At the DFT-PBEsol level, a V$_\text{Sc}^{0}$ center (14-fold site) in Sc$_4$PdGa$_3$ (space group P4/mmm) (32 atoms per supercell, pure elements as reference) shows a defect formation enthalpy ΔH$_f$ of 2.03 eV.